Calculated properties

r2SCAN shifted to the HSE06 gap predicts that olivine iron silicon sulfide has a theoretical onset above band gap of 0.06 eV, an onset of direct absorption at 10 per μm of 2.74 eV, a direct absorption at 589 nm of 0.00 per μm and an efficiency of an ideal solar cell 0.5 μm thick by direct absorption of 15.5 %.